Calculated properties

Within r2SCAN, orthorhombic CuGa4Mg2Pd (space group Amm2) is found to have a shear modulus of 40.6 GPa, an E of 106 GPa, a Poisson ratio (ν) of 0.31, a crystallographic density D_x of 6.30 g/cm3, an inverse volume compressibility of 90.5 GPa and an A^U of 0.42.

Within r2SCAN, cubic BCa2Pt6 (space group Fm-3m) is found to have a shear modulus of 50 GPa and an E of 138 GPa.

rhombohedral SSc4Se3 (space group R-3m) was studied in r2SCAN, where its shear modulus equals 48 GPa and its E equals 123 GPa.

Within r2SCAN+U, monoclinic Fe4Mg3MnMo4O16 (space group C2/m) is found to have a shear modulus of 67 GPa and an E of 178 GPa.

C7H5KO5S (space group P-1) was studied in r2SCAN+rVV10, where its shear modulus equals 8.5 GPa, its E equals 22.6 GPa, its Poisson ratio (ν) equals 0.33, its crystallographic density D_x equals 1.93 g/cm3, its inverse volume compressibility equals 15.0 GPa and its A^U equals 10.

cubic Hf6PdSn (space group Pm-3) was studied in r2SCAN, where its shear modulus equals 51.8 GPa, its E equals 135 GPa, its Poisson ratio (ν) equals 0.31, its crystallographic density D_x equals 13 g/cm3, its inverse volume compressibility equals 118 GPa and its A^U equals 0.64.

Within r2SCAN, Ti5GaSb3 (space group P63/mcm) is found to have a shear modulus of 75.9 GPa, an E of 189 GPa, a Poisson ratio (ν) of 0.25, a crystallographic density D_x of 6.98 g/cm3, an inverse volume compressibility of 124 GPa and an A^U of 0.08.

Within r2SCAN, orthorhombic Yb3Zn11 (space group Immm) is found to have a shear modulus of 36.7 GPa, an E of 94.2 GPa, a Poisson ratio (ν) of 0.28, a crystallographic density D_x of 8.42 g/cm3, an inverse volume compressibility of 72.6 GPa and an A^U of 0.59.

Within r2SCAN, monoclinic Ag3Al5 (space group C2/m) is found to have a shear modulus of 30.2 GPa, an E of 82.2 GPa, a Poisson ratio (ν) of 0.36, a crystallographic density D_x of 5.80 g/cm3, an inverse volume compressibility of 96.8 GPa and an A^U of 1.3.

orthorhombic BaO4Yb2 (space group Pnma) was studied in r2SCAN, where its shear modulus equals 66.4 GPa, its E equals 170 GPa, its Poisson ratio (ν) equals 0.28, its crystallographic density D_x equals 8.67 g/cm3, its inverse volume compressibility equals 129 GPa and its A^U equals 0.14.

Within r2SCAN, tetragonal Fe3Si2W (space group P4/mmm) is found to have a shear modulus of 149 GPa, an E of 366 GPa, a Poisson ratio (ν) of 0.23, a crystallographic density D_x of 10.1 g/cm3, an inverse volume compressibility of 225 GPa and an A^U of 0.15.

Within r2SCAN+rVV10, cubic La6Se8Y (space group Fm-3m) is found to have a shear modulus of 34.0 GPa, an E of 86.8 GPa, a Poisson ratio (ν) of 0.28, a crystallographic density D_x of 5.85 g/cm3, an inverse volume compressibility of 65.2 GPa and an A^U of 2.1.